{"compound": "PtAg3F7", "space_group": "Cm, No. 8", "method": "r²SCAN", "unit cell volume [Å³]": 318.1, "number of atoms in the cell": 22}
{"compound": "TaTi2C2", "space_group": "C2/c, No. 15", "method": "OFR2", "conventional cell volume [Å³]": 247.2, "number of formula units Z": 4}
{"compound": "PtIr3Y2Ge4", "space_group": "P-4m2, No. 115", "method": "r²SCAN", "unit cell volume [Å³]": 178.4, "number of atoms in the cell": 10}
{"compound": "ZnRh5", "space_group": "P4/mmm, No. 123", "method": "rVV10", "volume of the conventional unit cell [Å³]": 86.43, "number of formula units Z": 1, "volume per atom [Å³]": 14.41}
{"compound": "InGa4As5", "space_group": "R3m", "method": "GFN1-xTB (tight binding)", "conventional cell volume (hexagonal axes) [Å³]": 727.6, "number of formula units Z": 3}
{"compound": "AlRuMg", "space_group": "Pmmm, No. 47", "method": "N12", "conventional cell volume (3 atoms) [Å³]": 53.29, "volume per atom [Å³]": 17.76}
{"compound": "silicon dioxide (SiO2)", "space_group": "Pna2_1, No. 33", "method": "non-SCC DFTB (tight binding)", "cell volume V [Å³]": 167.2, "number of atoms in the cell": 12, "volume per atom [Å³]": 13.94}
{"compound": "TiSnSi", "space_group": "Cmcm", "method": "r²SCAN", "cell volume V (Z = 52) [Å³]": 2964}